With r²SCAN, we obtain for KSmO2 (R-3m) (remark: 4f moments left out) a net moment of 0.00 μB/formula unit.

Calculations on Lu2ZnHfO6 (Cmc21) with r²SCANh yield a total magnetic moment of 0.00 μB per formula unit.

Calculations on CrPt6Cu (I4/mmm) with BEEF-vdW (remark: another spin order may be lower) yield a magnetic moment per formula unit of 2.31 μB.

Calculations on RuWO5 (P21/c) with r²SCAN+rVV10 yield a net moment of 0.00 μB/formula unit.

With r²SCAN+rVV10, we obtain for magnesium tetraboride (Pnma) a magnetic moment of 0.00 μB per formula unit.

Calculations on MgCdSi2As2P2 (P1) with r²SCAN yield a net magnetic moment of 0.00 μB/formula unit.

With r²SCAN+U, we obtain for Cu3OCl2 (C2/c) (remark: the magnetic order is undecided) a net magnetic moment of 0.00 μB/formula unit.

Calculations on RbNa2ScCl6 (C2) with r²SCAN+rVV10 yield a total spin moment of 0.00 μB/formula unit.

Calculations on Cr4PtGaS8 (F-43m) with GGA-PBEsol (remark: another spin order may be lower) yield a total spin moment per formula unit of 10.94 μB.

With r²SCAN, we obtain for Zr6Nb2O17 (C2) a total magnetic moment of 0.00 μB/formula unit.

With r²SCAN, we obtain for silver monochloride (P63/mmc) a magnetic moment of 0.00 μB/formula unit.

Calculations on K3LiPb4 (Cmcm) with r²SCAN yield a magnetic moment per formula unit of 0.00 μB.

With GGA-PBEsol, we obtain for CrCo2Ni9 (P4/mmm) a total magnetic moment of 9.20 μB per formula unit.

Calculations on CuGeC (C2) with r²SCAN yield a total spin moment per formula unit of 0.00 μB.

Calculations on Ag2WO4 (Fddd) with r²SCAN+rVV10 yield a magnetic moment per formula unit of 0.00 μB.

Calculations on In3Te2 (P-3m1) with r²SCAN+rVV10 yield a magnetic moment of 0.00 μB/formula unit.